Calculated properties

TiTe (I41md), on the lattice of HfTe by PBEsol+DMFT → electronic specific heat coefficient C_el/T 1.146 mJ/(mol K²)
MoIr (P4/mmm), (110) surface, 3.9 Å film by PBEsol+DMFT → electronic specific heat coefficient C_el/T 4.396 mJ/(mol K²)